First-principles data

1. trigonal SnRbAs (P3m1, no. 156): r2SCAN volume of the unit cell (Z = 1) 101.7 Å³
2. RbRe3Br10 (C2/m): r2SCAN+rVV10 unit-cell volume 1627 Å³, number of formula units Z 4
3. scheelite-type LuVO4 (I41/a): BEEF-vdW cell volume (Z = 4) 284.3 Å³
4. InBiO4 (Cmcm): vdW-DF-cx unit cell volume 364.3 Å³, number of atoms in the cell 24
5. Zn2GaO2N (Cmc21): r2SCAN volume of the conventional unit cell 282.0 Å³, number of formula units Z 4, volume per atom 11.75 Å³
6. Hf4ReOs3 (I4/mmm): r2SCAN cell volume V 273.8 Å³, number of formula units Z 2
7. Ag2SiO3 (Cmcm): PBEsol volume of the conventional unit cell (Z = 4) 341.0 Å³, volume per atom 14.21 Å³
8. monoclinic ZrMgNa₂Te₄ (P2/m, no. 10): PBEsol conventional cell volume 226.2 Å³, number of formula units Z 1, volume per atom 28.28 Å³
9. monoclinic SiGe (C2/m, no. 12): PBE volume of the unit cell 352.6 Å³, number of formula units Z 8
10. tetragonal Au₁₄AgMg (P4/mmm, no. 123): r2SCAN+rVV10 cell volume V 274.4 Å³, number of atoms in the cell 16, volume per atom 17.15 Å³
11. rhombohedral MnSr₂Br₆ (R3̄, no. 148): rev-vdW-DF2 conventional cell volume (hexagonal axes) 861.7 Å³, number of formula units Z 3, volume per atom 31.91 Å³
12. orthorhombic TcP₂ (Pnnm, no. 58): r2SCAN+rVV10 unit-cell volume (Z = 2) 89.82 Å³
13. tetragonal PbRhIrSc₃ (I4/mmm, no. 139): r2SCAN unit cell volume (Z = 4) 466.4 Å³
14. trigonal Zn₃CdMg₂O₆ (P3m1, no. 156): MACE-MPA-0 (machine-learned potential) conventional cell volume 156.1 Å³, number of formula units Z 1
15. monoclinic CuPr₄O₇ (C2/m, no. 12): r2SCAN cell volume (Z = 2) 355.4 Å³, volume per atom 14.81 Å³
16. tetragonal In₂Ca₃O₆ (I4/mmm, no. 139): PET-MAD-S 1.6 (machine-learned potential) conventional cell volume (Z = 2) 318.9 Å³
17. monoclinic ZnMgGeO₄ (C2/m, no. 12): r2SCAN volume of the conventional unit cell 309.4 Å³, number of formula units Z 4
18. Ag3Cu3Bi2 (Pmm2): PBE unit cell volume 153.3 Å³, number of formula units Z 1
19. cubic perovskite CsHgF3 (Pm-3m): PBE+SOC cell volume V (Z = 1) 98.17 Å³, volume per atom 19.63 Å³
20. orthorhombic ZrSc₇ (Pmm2, no. 25): r2SCAN cell volume (8 atoms) 197.5 Å³, volume per atom 24.69 Å³
21. TaW (Fd-3m): r2SCAN cell volume V 267.7 Å³, number of formula units Z 8
22. orthorhombic Zr₃S₂ (Fmmm, no. 69): r2SCAN unit-cell volume (20 atoms) 389.3 Å³
23. monoclinic Sn₆Mn₄Sm (C2, no. 5): PBE unit-cell volume 457.2 Å³, number of atoms in the cell 22, volume per atom 20.78 Å³
24. La2Au3AlSn4 (P-4m2): r2SCAN cell volume (10 atoms) 244.9 Å³, volume per atom 24.49 Å³